Computed values

rhombohedral AgSbO2 (space group R-3m)
functional: hybrid DFT (HSE06)
volume of the conventional unit cell (hexagonal axes): 190.1 Å³
number of atoms in the cell: 12

hexagonal PbZnSi4N2 (space group P-6m2)
functional: rVV10
conventional cell volume: 136.6 Å³
number of atoms in the cell: 8

YAlO3 (space group R-3c)
functional: AM05
unit cell volume (hexagonal axes): 304.1 Å³
number of atoms in the cell: 30

tetragonal InHgTl2O4 (space group P4/mmm)
functional: DFT (r2SCAN)
unit cell volume: 122.4 Å³
number of atoms in the cell: 8

tetragonal NiPtCoFe3 (space group P4mm)
functional: SevenNet-l3i5 (machine-learned potential)
unit-cell volume: 73.85 Å³
number of formula units Z: 1
volume per atom: 12.31 Å³

rhombohedral ordered AlSb0.8As0.2 (space group R-3m)
functional: DFT (r2SCAN)
cell volume V (hexagonal axes): 671.7 Å³
number of atoms in the cell: 30

monoclinic C3H6CrN2O6 (space group P2_1/m)
functional: r²SCAN+rVV10
conventional cell volume (36 atoms): 357.4 Å³

Ni(BF4)F2 (space group C2/m)
functional: r²SCAN+rVV10
cell volume V: 352.6 Å³
number of atoms in the cell: 32
volume per atom: 11.02 Å³

tetragonal CdSr4O5 (space group I4/m)
functional: DFT (r2SCAN)
unit cell volume: 325.6 Å³
number of atoms in the cell: 20

NbHfCN (space group I-4m2)
functional: r²SCAN+SOC
cell volume: 184.6 Å³
number of formula units Z: 4
volume per atom: 11.54 Å³

tetragonal Fe2SrSi2 (space group I4/mmm)
functional: DFT (r2SCAN)
volume of the unit cell: 177.7 Å³
number of atoms in the cell: 10

chalcopyrite magnesium silicon phosphide
functional: DFT (r2SCAN)
volume of the conventional unit cell (Z = 4): 332.4 Å³

orthorhombic Ni2Rb3CsO4 (space group Amm2)
functional: r²SCAN50
unit cell volume: 465.9 Å³
number of formula units Z: 2

orthorhombic CuBaSi2 (space group Cmcm)
functional: PET-OMat-S (machine-learned potential)
conventional cell volume: 343.0 Å³
number of formula units Z: 4
volume per atom: 21.44 Å³

rhombohedral Pt3Te2 (space group R-3m)
functional: vdW-DF-cx
unit cell volume (hexagonal axes, 15 atoms): 322.2 Å³
volume per atom: 21.48 Å³

monoclinic GaCsSe2 (space group C2)
functional: DFT (PBEsol)
conventional cell volume: 604.5 Å³
number of atoms in the cell: 16
volume per atom: 37.78 Å³

monoclinic ordered Ba2Se0.5S2.5 (space group Cm)
functional: DFT (PBEsol)
unit cell volume: 571.8 Å³
number of atoms in the cell: 20
volume per atom: 28.59 Å³

hexagonal AlCr3C2 (space group P6_3/mmc)
functional: DFT (r2SCAN)
cell volume: 130.6 Å³
number of formula units Z: 2

Ba4La(BO3)3Te (space group C2221)
functional: r²SCAN+rVV10
volume of the unit cell: 1244 Å³
number of atoms in the cell: 72

Cu5Au3Te (space group Cmcm)
functional: DFT (r2SCAN)
conventional cell volume: 581.4 Å³
number of formula units Z: 4

trigonal LaK2O2 (space group P-3m1)
functional: DFT (PBE)
volume of the conventional unit cell (Z = 1): 128.0 Å³
volume per atom: 25.60 Å³

tetragonal CdHg4S5 (space group I-4m2)
functional: PET-OMAD-S (machine-learned potential)
unit cell volume: 504.0 Å³
number of formula units Z: 2

tetragonal NaCsTe (space group P4/nmm)
functional: DFT (r2SCAN)
unit cell volume (Z = 2): 244.0 Å³

monoclinic Ti3ZrSi2Ge2 (space group Pm)
functional: PET-OMat-S (machine-learned potential)
unit cell volume: 130.7 Å³
number of formula units Z: 1

tetragonal NiRh5Fe2 (space group I4/mmm)
functional: DFT (PBEsol)
unit cell volume: 203.2 Å³
number of atoms in the cell: 16

BaNiSe3 (space group P63/mmc)
functional: DFT (PBEsol)
unit cell volume: 229.3 Å³
number of atoms in the cell: 10
volume per atom: 22.93 Å³

PdAuPb8 (space group C222)
functional: PET-MAD-S 1.6 (machine-learned potential)
unit cell volume (20 atoms): 576.9 Å³

NbRuGe (space group P-6m2)
functional: r²SCAN+D3(BJ)+SOC
unit cell volume: 45.44 Å³
number of formula units Z: 1

trigonal InB5P3Sb3 (space group P3m1)
functional: PET-OMat-S (machine-learned potential)
volume of the unit cell: 216.7 Å³
number of formula units Z: 1

monoclinic ZrHf5C4 (space group C2/m)
functional: DFT (r2SCAN)
volume of the conventional unit cell: 300.2 Å³
number of formula units Z: 2

ilmenite-type LiNbO3 (space group R-3)
functional: DFT (PBE)
volume of the unit cell (hexagonal axes, Z = 6): 343.3 Å³

tetragonal SnCdAu2Te4 (space group I-42m)
functional: PET-OMat-S (machine-learned potential)
unit cell volume (16 atoms): 550.3 Å³
volume per atom: 34.39 Å³